{"formula": "CsS", "sg": "Cm", "xc": "r2SCAN", "unit cell volume (40 atoms) [Å³]": 1796}